{"formula": "AgCoCr4Se8", "sg": "F-43m", "xc": "r²SCAN", "mean atoms-in-molecules (AIM) basin volume for Ag [Å^3]": 21.7, "mean atoms-in-molecules (AIM) basin volume for Co [Å^3]": 14.7, "mean atoms-in-molecules (AIM) basin volume for Cr [Å^3]": 10.8, "mean atoms-in-molecules (AIM) basin volume for Se [Å^3]": 26.8}
{"formula": "La2ZrS5", "sg": "Pnma", "xc": "r²SCAN", "mean atoms-in-molecules (AIM) basin volume for La [Å^3]": 20.0, "mean atoms-in-molecules (AIM) basin volume for Zr [Å^3]": 12.6, "mean atoms-in-molecules (AIM) basin volume for S [Å^3]": 25.0}
{"formula": "TlCeF5", "sg": "Immm", "xc": "r²SCAN", "mean atoms-in-molecules (AIM) basin volume for Tl [Å^3]": 32.2, "mean atoms-in-molecules (AIM) basin volume for Ce [Å^3]": 16.1, "mean atoms-in-molecules (AIM) basin volume for F [Å^3]": 18.2}
{"formula": "SrRhPdP2", "sg": "I-4m2", "xc": "r²SCAN", "mean atoms-in-molecules (AIM) basin volume for Sr [Å^3]": 16.1, "mean atoms-in-molecules (AIM) basin volume for Rh [Å^3]": 17.6, "mean atoms-in-molecules (AIM) basin volume for Pd [Å^3]": 17.0, "mean atoms-in-molecules (AIM) basin volume for P [Å^3]": 17.2}
{"formula": "LiNbAs2O7", "sg": "P1", "xc": "r²SCAN", "mean atoms-in-molecules (AIM) basin volume for Li [Å^3]": 3.6, "mean atoms-in-molecules (AIM) basin volume for Nb [Å^3]": 9.5, "mean atoms-in-molecules (AIM) basin volume for As [Å^3]": 11.9, "mean atoms-in-molecules (AIM) basin volume for O [Å^3]": 15.5}
{"formula": "Pd4CuAgAu2", "sg": "P4/mmm", "xc": "r²SCAN", "mean atoms-in-molecules (AIM) basin volume for Pd [Å^3]": 15.5, "mean atoms-in-molecules (AIM) basin volume for Cu [Å^3]": 11.4, "mean atoms-in-molecules (AIM) basin volume for Ag [Å^3]": 14.8, "mean atoms-in-molecules (AIM) basin volume for Au [Å^3]": 17.6}
{"formula": "Zr3Zn4Sn2", "sg": "C2/m", "xc": "r²SCAN", "mean atoms-in-molecules (AIM) basin volume for Zr [Å^3]": 16.4, "mean atoms-in-molecules (AIM) basin volume for Zn [Å^3]": 16.8, "mean atoms-in-molecules (AIM) basin volume for Sn [Å^3]": 26.3}
{"formula": "V2Ni9Si", "sg": "P4/mmm", "xc": "r²SCAN", "mean atoms-in-molecules (AIM) basin volume for V [Å^3]": 9.1, "mean atoms-in-molecules (AIM) basin volume for Ni [Å^3]": 11.1, "mean atoms-in-molecules (AIM) basin volume for Si [Å^3]": 11.2}
{"formula": "TiNbB4", "sg": "P6/mmm", "xc": "r²SCAN", "mean atoms-in-molecules (AIM) basin volume for Ti [Å^3]": 8.3, "mean atoms-in-molecules (AIM) basin volume for Nb [Å^3]": 11.4, "mean atoms-in-molecules (AIM) basin volume for B [Å^3]": 8.4}
{"formula": "Ca2GeTe4", "sg": "Pnma", "xc": "r2SCAN+rVV10", "mean atoms-in-molecules (AIM) basin volume for Ca [Å^3]": 15.0, "mean atoms-in-molecules (AIM) basin volume for Ge [Å^3]": 20.4, "mean atoms-in-molecules (AIM) basin volume for Te [Å^3]": 49.7}
{"formula": "BaBeCl4", "sg": "P2_1/m", "xc": "r2SCAN+rVV10", "mean atoms-in-molecules (AIM) basin volume for Ba [Å^3]": 26.4, "mean atoms-in-molecules (AIM) basin volume for Be [Å^3]": 1.8, "mean atoms-in-molecules (AIM) basin volume for Cl [Å^3]": 33.3}
{"formula": "V5Cr6Al", "sg": "Immm", "xc": "r²SCAN", "mean atoms-in-molecules (AIM) basin volume for V [Å^3]": 11.8, "mean atoms-in-molecules (AIM) basin volume for Cr [Å^3]": 14.5, "mean atoms-in-molecules (AIM) basin volume for Al [Å^3]": 12.3}
{"formula": "SrGe2O5", "sg": "Cmce", "xc": "r²SCAN", "mean atoms-in-molecules (AIM) basin volume for Sr [Å^3]": 16.0, "mean atoms-in-molecules (AIM) basin volume for Ge [Å^3]": 6.8, "mean atoms-in-molecules (AIM) basin volume for O [Å^3]": 12.4}
{"formula": "SrY4Ag5", "sg": "P4/mmm", "xc": "r²SCAN", "mean atoms-in-molecules (AIM) basin volume for Sr [Å^3]": 21.1, "mean atoms-in-molecules (AIM) basin volume for Y [Å^3]": 17.3, "mean atoms-in-molecules (AIM) basin volume for Ag [Å^3]": 31.6}
{"formula": "Sc2Pd3Ag3", "sg": "P6_3/mmc", "xc": "r²SCAN", "mean atoms-in-molecules (AIM) basin volume for Sc [Å^3]": 10.5, "mean atoms-in-molecules (AIM) basin volume for Pd [Å^3]": 19.1, "mean atoms-in-molecules (AIM) basin volume for Ag [Å^3]": 18.5}
{"formula": "FeNi3Rh2", "sg": "C2/m", "xc": "r²SCAN", "mean atoms-in-molecules (AIM) basin volume for Fe [Å^3]": 10.3, "mean atoms-in-molecules (AIM) basin volume for Ni [Å^3]": 11.1, "mean atoms-in-molecules (AIM) basin volume for Rh [Å^3]": 14.6}
{"formula": "Ca2MgCu2", "sg": "Immm", "xc": "r²SCAN", "mean atoms-in-molecules (AIM) basin volume for Ca [Å^3]": 15.8, "mean atoms-in-molecules (AIM) basin volume for Mg [Å^3]": 15.7, "mean atoms-in-molecules (AIM) basin volume for Cu [Å^3]": 33.6}
{"formula": "tetragonal Cu2CdGeSe4", "xc": "r²SCAN", "mean atoms-in-molecules (AIM) basin volume for Cu [Å^3]": 15.4, "mean atoms-in-molecules (AIM) basin volume for Cd [Å^3]": 21.6, "mean atoms-in-molecules (AIM) basin volume for Ge [Å^3]": 16.7, "mean atoms-in-molecules (AIM) basin volume for Se [Å^3]": 28.9}
{"formula": "ScCu2P2", "sg": "P-3m1", "xc": "r²SCAN", "mean atoms-in-molecules (AIM) basin volume for Sc [Å^3]": 10.5, "mean atoms-in-molecules (AIM) basin volume for Cu [Å^3]": 12.5, "mean atoms-in-molecules (AIM) basin volume for P [Å^3]": 20.8}
{"formula": "Cs2NiFe(CN)6", "sg": "Fm-3m", "xc": "r²SCAN", "mean atoms-in-molecules (AIM) basin volume for Cs [Å^3]": 38.1, "mean atoms-in-molecules (AIM) basin volume for Ni [Å^3]": 8.5, "mean atoms-in-molecules (AIM) basin volume for Fe [Å^3]": 7.8, "mean atoms-in-molecules (AIM) basin volume for C [Å^3]": 10.1, "mean atoms-in-molecules (AIM) basin volume for N [Å^3]": 18.8}
{"formula": "Mg2Ni3Sn", "sg": "P6_3/mmc", "xc": "r²SCAN", "mean atoms-in-molecules (AIM) basin volume for Mg [Å^3]": 6.0, "mean atoms-in-molecules (AIM) basin volume for Ni [Å^3]": 18.2, "mean atoms-in-molecules (AIM) basin volume for Sn [Å^3]": 22.6}
{"formula": "Sc5As2", "sg": "C2/c", "xc": "r²SCAN", "mean atoms-in-molecules (AIM) basin volume for Sc [Å^3]": 17.3, "mean atoms-in-molecules (AIM) basin volume for As [Å^3]": 31.7}
{"formula": "Na3LiHf2Se6", "sg": "C2/m", "xc": "r²SCAN", "mean atoms-in-molecules (AIM) basin volume for Na [Å^3]": 9.4, "mean atoms-in-molecules (AIM) basin volume for Li [Å^3]": 4.0, "mean atoms-in-molecules (AIM) basin volume for Hf [Å^3]": 13.3, "mean atoms-in-molecules (AIM) basin volume for Se [Å^3]": 36.0}
{"formula": "Li2Sc2ZrSe6", "sg": "C2/m", "xc": "r²SCAN", "mean atoms-in-molecules (AIM) basin volume for Li [Å^3]": 4.0, "mean atoms-in-molecules (AIM) basin volume for Sc [Å^3]": 10.7, "mean atoms-in-molecules (AIM) basin volume for Zr [Å^3]": 13.3, "mean atoms-in-molecules (AIM) basin volume for Se [Å^3]": 34.2}
{"formula": "Y5Sc2", "sg": "C2/c", "xc": "r²SCAN", "mean atoms-in-molecules (AIM) basin volume for Y [Å^3]": 30.2, "mean atoms-in-molecules (AIM) basin volume for Sc [Å^3]": 33.5}
{"formula": "BaGaPO", "sg": "P3m1", "xc": "r²SCAN", "mean atoms-in-molecules (AIM) basin volume for Ba [Å^3]": 25.9, "mean atoms-in-molecules (AIM) basin volume for Ga [Å^3]": 14.5, "mean atoms-in-molecules (AIM) basin volume for P [Å^3]": 30.8, "mean atoms-in-molecules (AIM) basin volume for O [Å^3]": 15.9}
{"formula": "PbC2O4", "sg": "P-1", "xc": "r2SCAN+rVV10", "mean atoms-in-molecules (AIM) basin volume for Pb [Å^3]": 22.2, "mean atoms-in-molecules (AIM) basin volume for C [Å^3]": 4.6, "mean atoms-in-molecules (AIM) basin volume for O [Å^3]": 14.5}
{"formula": "VNi2Pt", "sg": "I-4m2", "xc": "r²SCAN", "mean atoms-in-molecules (AIM) basin volume for V [Å^3]": 9.0, "mean atoms-in-molecules (AIM) basin volume for Ni [Å^3]": 11.1, "mean atoms-in-molecules (AIM) basin volume for Pt [Å^3]": 17.6}
{"formula": "Ba2AuSn2", "sg": "C2/m", "xc": "r²SCAN", "mean atoms-in-molecules (AIM) basin volume for Ba [Å^3]": 30.5, "mean atoms-in-molecules (AIM) basin volume for Au [Å^3]": 33.7, "mean atoms-in-molecules (AIM) basin volume for Sn [Å^3]": 39.7}
{"formula": "Ca6AuN3Br2", "sg": "P-3m1", "xc": "r²SCAN", "mean atoms-in-molecules (AIM) basin volume for Ca [Å^3]": 13.3, "mean atoms-in-molecules (AIM) basin volume for Au [Å^3]": 34.4, "mean atoms-in-molecules (AIM) basin volume for N [Å^3]": 21.4, "mean atoms-in-molecules (AIM) basin volume for Br [Å^3]": 32.7}
{"formula": "TlPb2InCl8", "sg": "P2/m", "xc": "r2SCAN+rVV10", "mean atoms-in-molecules (AIM) basin volume for Tl [Å^3]": 31.2, "mean atoms-in-molecules (AIM) basin volume for Pb [Å^3]": 25.1, "mean atoms-in-molecules (AIM) basin volume for In [Å^3]": 13.7, "mean atoms-in-molecules (AIM) basin volume for Cl [Å^3]": 32.6}
{"formula": "Au5Zn5Ga2", "sg": "P-1", "xc": "r²SCAN", "mean atoms-in-molecules (AIM) basin volume for Au [Å^3]": 21.8, "mean atoms-in-molecules (AIM) basin volume for Zn [Å^3]": 13.0, "mean atoms-in-molecules (AIM) basin volume for Ga [Å^3]": 14.7}